Crystal, System, Functional, Unrelaxed formation energy [eV], Change of net moment [μB]
hexagonal nickel selenide, "neutral V(Se), μ_Se at the Se-rich limit", r2SCAN, 2.39, 0.0